Simulation summary

- AgCu7 in Fm-3m, #225: linear response in r²SCAN electron-phonon coupling λ 0.14